* Cl2F16O8Pb9 (R-3): r2SCAN+rVV10 and r2SCAN hole Fröhlich coupling constant 23.3, mean energy of the longitudinal polar phonons 36 meV
* As2O9Zr2 (C2/m): r2SCAN hole Fröhlich coupling constant 6.17, mean energy of the longitudinal polar phonons 74 meV